| Formula | Theory | Remark | Theoretical electronic gap not counting tail states [eV] |
|---|---|---|---|
| amorphous Ge23Si16As7Se29.7S24.3 | HSE | a learned potential made the glass | 2.435 |
| amorphous Ge34As5Te61 | HSE | a learned potential made the glass | 1.211 |
| amorphous Ge26As20Se54 | r2SCAN+D3 | a learned potential made the glass | 1.546 |
| amorphous Ge21Sb18Se61 | HSE | a learned potential made the glass | 2.054 |